compound  symmetry  case  observed  method  remark  result
LaYRu2Si4 (lanthanum yttrium ruthenium silicide)  Pm, monoclinic  -  -  DFT (r2SCAN)  -  5d-projected local density of states at the Fermi level per eV per lanthanum atom 0.54; 4f-projected local density of states at the Fermi level per eV per lanthanum atom 0.084; 4d-projected local density of states at the Fermi level per eV per yttrium atom 0.55; 4d-projected local density of states at the Fermi level per eV per ruthenium atom 0.45; 3p-projected local density of states at the Fermi level per eV per silicon atom 0.22
AuLaO2 (gold lanthanum oxide)  P63/mmc, hexagonal  -  -  DFT (LDA)  doubtful: it includes the strain energy of another functional's geometry  E_f -1.98 eV atom⁻¹
Hf2ZrN4 (hafnium zirconium nitride)  Cmcm, orthorhombic  hole transport  -  r²SCAN+SOC  The undoped crystal's own electrons and holes change the coefficient by 10 μV/K or more up to 10¹⁸ per cm³ at 300 K, up to 10¹⁹ at 600 K and up to 10²⁰ at 900 K, and the second set's often at heavier doping and lower temperature too. Those values, of which some even have their sign reversed, hang on the gap, and on giving electrons and holes the same relaxation time. r2SCAN usually makes a gap too narrow. HSE06 gives these bands a gap of 0.72 eV  peak relaxation-time-normalized power factor at 300 K 8.6 ×10¹⁰ W/(m K² s); peak relaxation-time-normalized power factor at 600 K 21 ×10¹⁰ W/(m K² s); peak relaxation-time-normalized power factor at 900 K 36 ×10¹⁰ W/(m K² s)
fcc Cu(100)/t-ZrO2(001)  -  -  Cu on ZrO2: Schottky barrier for electrons 3.25 eV (ALD film on (100) Si, internal photoemission)  r²SCAN+rVV10 with HSE06 band edges  this method failed a lab check: a barrier's change between two metals on one substrate  Schottky barrier Φn 1.09 eV; Schottky barrier Φp 4.60 eV